RbCuVCl6 (space group C2) | r²SCAN+U+rVV10 | Cu atomic magnetic moment μ(Cu): -0.58 Bohr magnetons | V atomic magnetic moment μ(V): 1.72 Bohr magnetons
ZnIn2VO6 (space group P1) | r²SCAN+U | V atomic magnetic moment μ(V): 0.76 Bohr magnetons